Within DFT-r2SCAN, EuCa6 (space group No. 148) (remark: another spin order may be lower) is found to have a total spin moment per formula unit of 7.75 μB.

L21 Ru2FeSi was studied in DFT-PBE (remark: doubtful), where its total spin moment per formula unit equals 3.87 μB.

V2SiO6 (space group P21) was studied in r2SCAN+U (remark: the magnetic order is undecided), where its total spin moment per formula unit equals 2.00 μB.

Ba3Zn2Sb2Te2 (space group No. 166) was studied in r2SCAN+rVV10, where its total spin moment per formula unit equals 0.00 μB.

Within DFT-PBE, Li2Ni6B (space group No. 225) is found to have a total spin moment per formula unit of 1.64 μB.

InAsO3 (space group Pnma) was studied in DFT-r2SCAN, where its total spin moment per formula unit equals 0.00 μB.

Within r2SCAN+U, Na4CrV3O8 (space group C2/m) is found to have a total spin moment per formula unit of 1.00 μB.

Li2MgGeO4 (space group P4122) was studied in DFT-r2SCAN, where its total spin moment per formula unit equals 0.00 μB.